Li2Hg2In (P4/mbm)
functional: a learned potential, harmonic, at constant volume, on a structure that the potential relaxed and DFT didn't
MLIP harmonic CV(298 K): 116.5 J/(mol K)